Computed values

[r2SCAN, on the structure from HSEsol] Zr6Ta2Ir5Ag3Sn6Ge2 [I-43m]: optical relative permittivity at the r²SCAN level = 17.84